Computed values

Janus SnSSe (P3m1), +3% biaxial strain in the (0001) plane by SevenNet-l3i5+D3(BJ) (machine-learned potential) → lowest zone-centre optic mode frequency (negative when imaginary) 114.6 cm^-1